{"compound": "Fe4NiPt", "space_group": "Pmmm", "method": "r2SCAN", "Fe–Ni nearest-neighbor distance [Å]": 2.50, "nearest-neighbour Fe–Fe distance [Å]": 2.52, "Fe–Pt nearest-neighbor distance [Å]": 2.62}
{"compound": "Mn11Si5", "space_group": "Pm-3m", "method": "r2SCAN", "Mn–Si nearest-neighbor distance [Å]": 2.40, "nearest-neighbour Mn–Mn distance [Å]": 2.45}
{"compound": "Cu6CoSnS8", "space_group": "F-43m", "method": "r2SCAN", "Co–S nearest-neighbor distance [Å]": 2.23, "Cu–S nearest-neighbor distance [Å]": 2.25, "Sn–S nearest-neighbor distance [Å]": 2.41}
{"compound": "Na2TiWO6", "space_group": "P4mm", "method": "r2SCAN", "Ti–O nearest-neighbor distance [Å]": 1.75, "W–O nearest-neighbor distance [Å]": 1.81, "Na–O nearest-neighbor distance [Å]": 2.55}
{"compound": "AuNi9Ta2", "space_group": "P4/mmm", "method": "r2SCAN", "Ta–Ni nearest-neighbor distance [Å]": 2.49, "nearest-neighbour Ni–Ni distance [Å]": 2.54, "Ni–Au nearest-neighbor distance [Å]": 2.57}
{"compound": "Ba3V2Se3S4", "space_group": "P63", "method": "r²SCAN+rVV10", "V–S nearest-neighbor distance [Å]": 2.12, "V–Se nearest-neighbor distance [Å]": 2.28, "Ba–S nearest-neighbor distance [Å]": 3.08}
{"compound": "Au2Ba3P4", "space_group": "C2/m", "method": "r²SCAN+rVV10", "nearest-neighbour P–P distance [Å]": 2.29, "Au–P nearest-neighbor distance [Å]": 2.46, "Ba–P nearest-neighbor distance [Å]": 3.22}
{"compound": "Br8Ge2PuRb", "space_group": "P-1", "method": "r²SCAN+rVV10", "Ge–Br nearest-neighbor distance [Å]": 2.45, "Pu–Br nearest-neighbor distance [Å]": 2.85, "Rb–Br nearest-neighbor distance [Å]": 3.30}
{"compound": "CdNaTe2Tl", "space_group": "C2/m", "method": "r²SCAN+rVV10", "Cd–Te nearest-neighbor distance [Å]": 2.87, "Na–Te nearest-neighbor distance [Å]": 3.05, "Tl–Te nearest-neighbor distance [Å]": 3.33}
{"compound": "LiCa7Ge3H3", "space_group": "Pnma", "method": "r2SCAN", "Li–H nearest-neighbor distance [Å]": 2.09, "Ca–H nearest-neighbor distance [Å]": 2.46, "Li–Ge nearest-neighbor distance [Å]": 2.79, "Ca–Ge nearest-neighbor distance [Å]": 2.92}
{"compound": "potassium silicide", "space_group": "I41/acd", "method": "r2SCAN", "nearest-neighbour Si–Si distance [Å]": 2.41, "K–Si nearest-neighbor distance [Å]": 3.47}
{"compound": "HgPuSe4Tl2", "space_group": "P2/m", "method": "r²SCAN+rVV10", "Hg–Se nearest-neighbor distance [Å]": 2.83, "Pu–Se nearest-neighbor distance [Å]": 2.84, "Tl–Se nearest-neighbor distance [Å]": 3.16}